DFT results

1. LuAu2 in I4/mmm, #139: PET-OMat-S (machine-learned potential) cell volume 120.4 Å³, number of atoms in the cell 6
2. KTaF6 in Cmcm: PBE cell volume (Z = 4) 882.2 Å³